PBEsol, quasi-harmonic to first order, at constant pressure predicts that LaPd2Ga2 (#129) has a molar heat capacity C_p at room temperature using the PBEsol functional of 125.5 J/(mol K). PBEsol, quasi-harmonic to first order, at constant pressure, with the electrons' part, if any gives Ti3Mo2Ga3H (P63/mcm) a molar heat capacity C_p at room temperature using the PBEsol functional of 208.8 J/(mol K). PBEsol, quasi-harmonic to first order, at constant pressure, with the electrons' part, if any gives Y2ZrTc (#62) a molar heat capacity C_p at room temperature using the PBEsol functional of 99.2 J/(mol K). PBEsol, quasi-harmonic to first order, at constant pressure, with the electrons' part, if any gives sodium lanthanum oxide (NaLaO2) (#227) a molar heat capacity C_p at room temperature using the PBEsol functional of 92.8 J/(mol K). PBEsol, quasi-harmonic to first order, at constant pressure, with the electrons' part, if any predicts that Y3Os (Pnma) has a molar heat capacity C_p at room temperature using the PBEsol functional of 100.0 J/(mol K). PBEsol, quasi-harmonic to first order, at constant pressure predicts that MoBeB (I41md) has a molar heat capacity C_p at room temperature using the PBEsol functional of 50.7 J/(mol K). PBEsol, quasi-harmonic to first order, at constant pressure, with the electrons' part, if any predicts that Ti2AlC MAX phase (#194) has a molar heat capacity C_p at room temperature using the PBEsol functional of 79.2 J/(mol K). In the lab, it shows a heat capacity of 78 J/(mol K) (ceramic, 298 K). PBEsol, quasi-harmonic to first order, at constant pressure, with the electrons' part, if any gives Th3P4-type La3S4 a molar heat capacity C_p at room temperature using the PBEsol functional of 172.2 J/(mol K). PBEsol, quasi-harmonic to first order, at constant pressure, with the electrons' part, if any gives Li3CuO2 (Ibam) a molar heat capacity C_p at room temperature using the PBEsol functional of 119.4 J/(mol K). PBEsol, quasi-harmonic to first order, at constant pressure, with the electrons' part, if any predicts that Ac4Ir3 (I-43d) has a molar heat capacity C_p at room temperature using the PBEsol functional of 178.5 J/(mol K). PBEsol, quasi-harmonic to first order, at constant pressure, with the electrons' part, if any predicts that ScRu2Al (Fm-3m) has a molar heat capacity C_p at room temperature using the PBEsol functional of 96.0 J/(mol K). PBEsol, quasi-harmonic to first order, at constant pressure, with the electrons' part, if any gives Y2Au2Pb (P42/mnm) a molar heat capacity C_p at room temperature using the PBEsol functional of 127.5 J/(mol K). PBEsol, quasi-harmonic to first order, at constant pressure, with the electrons' part, if any gives Zr3Nb2Si3N (#193) a molar heat capacity C_p at room temperature using the PBEsol functional of 198.9 J/(mol K). PBEsol, quasi-harmonic to first order, at constant pressure, with the electrons' part, if any gives CuZr2S4 (#227) a molar heat capacity C_p at room temperature using the PBEsol functional of 161.0 J/(mol K). PBEsol, quasi-harmonic to first order, at constant pressure, with the electrons' part, if any gives vanadium diphosphide (VP2) (#12) a molar heat capacity C_p at room temperature using the PBEsol functional of 63.0 J/(mol K). PBEsol, quasi-harmonic to first order, at constant pressure, with the electrons' part, if any gives Rb2Pt3Se4 (#69) a molar heat capacity C_p at room temperature using the PBEsol functional of 220.5 J/(mol K).